V₂O₅(001) on Ge₂Sb₂Te₅(0001) | r2SCAN+rVV10 | ideal work of separation 0.372 J/m^2 | smallest cross-interface atomic separation 2.90 Å | potential step due to the interface dipole 2.57 eV
V6NiSb [Pm-3] | DFT-r2SCAN | average spin moment m_s per V site including the moments it induces 0.64 μ_B
monoclinic Tl₃Sc₂USe₆ [#12] | r2SCAN+rVV10 | minimum scandium–selenium bond distance d_min 2.73 Å | minimum uranium–selenium bond distance d_min 2.89 Å | minimum thallium–selenium bond distance d_min 3.20 Å
rhombohedral PdTiF₆ [#148], for T = 600 K | DFT-r2SCAN | wavenumber below which modes carry 50% of the heat in a polycrystal with 100 nm grains 54 cm⁻¹ | wavenumber below which modes carry 90% of the heat in a polycrystal with 100 nm grains 171 cm⁻¹
rhombohedral NaLuPo₂ [#166], +0.8% [11-20] uniaxial strain | DFT-r2SCAN | lowest zone-center optical phonon frequency (negative if imaginary) 68.99 cm⁻¹ | mean electronic dielectric constant ε_∞ 7.712 | n_avg (long-wavelength limit, mean over directions) 2.777
EuNpO3 [Pnma] | DFT-r2SCAN (remark: One compound that might be among its lowest competing phases, Eu5Np3O12 (structure by analogy, space group P-62m, with 20 atoms in its primitive cell), went uncalculated, so the energy above the hull may be too low) | energy above the ground-state hull 11 meV atom⁻¹
trigonal MgCdTe₂ [#156], for T = 300 K | r2SCAN+rVV10 | lattice thermal conductivity (k_L) 5.6 W/(m K) | k_L (no isotope scattering) 5.7 W/(m K) | lattice thermal conductivity including grain-boundary scattering (100 nm grains) 2.8 W/(m K) | lattice thermal diffusivity 4.7 mm²/s | C_V/V 1.17 MJ/(m³ K) | mode-heat-capacity-weighted average anharmonic linewidth as a percentage of frequency 1.4
Cs2Ce2NpS6 [C2/m] | r2SCAN+rVV10 | conduction-band effective mass along b 10 m_0 | m_e* (4° from [100]) 26 m_0
orthorhombic BaTiMnP₂O [#47] | PBEsol+DMFT | maximum dynamically screened moment of a d shell in the paramagnetic state 3.569 μ_B | max. instantaneous d moment 3.748 μ_B
monoclinic FeBr₂ [#12] | r2SCAN+U+rVV10 | hole mass along the a-axis 1.7 m_0 | hole effective mass along [010] 4.5 m_0 | m_h* (∥ c) 45 m_0
rhombohedral FePt₄ [#166] | DFT-r2SCAN | ⟨V_Bader⟩(Fe) 10.4 Å³ | ⟨V_Bader⟩(Pt) 15.9 Å³
tetragonal AgCd₂AlTe₄ [#121], (001)-plane biaxial strain: -1.5% | DFT-PBEsol | lowest zone-center optical phonon frequency (negative if imaginary) 32.17 cm⁻¹
Sc4SeS2 [R-3m] | DFT-PBEsol | theoretical energy gap 0.00 eV
cubic Pb₂AlTaO₆ [#225] | HLE17 | theoretical smallest direct gap 3.687 eV
zincblende BAs, for T = 600 K | DFT-r2SCAN | upper cut-off frequency enclosing 50% of the integrated spectral thermal conductivity κ(ω) 180 cm⁻¹ | upper cut-off frequency enclosing 90% of the integrated spectral thermal conductivity κ(ω) 250 cm⁻¹
trigonal Ba₂CaTe₃ [#164], point defect Teᵢ | DFT-HSE06 (remark: further charges may be stable) | charge-state transition level (0/+2) referenced to the VBM 0.17 eV | charge-state transition level (0/+2) under the CBM 2.01 eV